With r2SCAN, we obtain for orthorhombic SrPb$_2$Te$_3$ in #71 a cell volume (12 atoms) of 431.9 Å³.